DFT (r2SCAN) predicts that Dy<sub>3</sub>Ru<sub>2</sub>Ge<sub>3</sub> in Cmcm, #63 has a ħω_p (intraband, unscreened) of 2.20 eV, a smallest principal Drude plasma energy ħω_p of 1.78 eV, a lowest plasmon energy ħω_pl of 16.79 eV, an opaque-surface solar absorptance α<sub>sol</sub> of 51 %, a luminous transmittance of a 10 nm thick film of 32 % and a hyperbolic bandwidth of 0.00 eV.
PBEsol+DMFT at 600 K with a fixed double counting, paramagnetic predicts that Ti<sub>4</sub>Mn<sub>3</sub>Pt in Pmmm, #47 has an energy gap from paramagnetic DMFT of 0.0 eV, a m*/m<sub>DFT</sub> from DMFT of 1.35, a DMFT electronic specific heat coefficient per formula unit of 22.4 mJ/(mol K²), a largest instantaneous local magnetic moment along one axis from DMFT of 1.93 μB and a largest screened local moment along one axis from paramagnetic DMFT of 0.37 μB.
DFT (r2SCAN) gives LiPd<sub>2</sub>Sn<sub>2</sub> in P-3m1, #164 an average imaginary part of the interband relative permittivity (800–2500 nm) of 9.7.
r2SCAN with HSE06's shift predicts that a-Hf<sub>0.54</sub>La<sub>0.28</sub>Mg<sub>0.18</sub>O<sub>1.68</sub> (remark: a learned potential made the glass) has a theoretical optical band gap (Tauc) of 5.463 eV and a n at 633 nm of 2.024.
PBEsol+DMFT gives FePtCo<sub>14</sub> in Amm2, #38 a highest long-lived on-site d-electron moment in the paramagnetic (PM) phase of 2.150 μB and an instantaneous d-shell moment (maximum over sites) of 2.563 μB.
DFT (r2SCAN) predicts that Mg<sub>2</sub>Sc<sub>3</sub>VS<sub>8</sub> in R-3m, #166 has an effective mass of conduction electrons within the a–b plane of 2.7 m0 and an effective electron mass in the c direction of 1.5 m0.
r2SCAN+rVV10 with HSE06 band edges predicts that a cadmium-site vacancy in stannite Cu<sub>2</sub>CdSiTe<sub>4</sub> in I-42m, #121 (at the chemical potential limit most favorable to the defect) (remark: further charges may be stable) has a ΔH<sub>f</sub> (E<sub>F</sub> = E<sub>VBM</sub> + E<sub>g</sub>/2) of 0.37 eV.
RPA@r2SCAN predicts that CoAlF6 in R-3 has a ΔE<sub>f</sub> of -2.9 eV per atom.